Computed values

formula & symmetry & functional & interband ε2 (3 eV) & interband ε2 (5 eV) \\
\hline
SrCu2Ga2Al & #63 & DFT (r2SCAN) & 17 & 5.6 \\
AuTa2S4 & #44 & DFT (r2SCAN) & 6.1 & 9.0 \\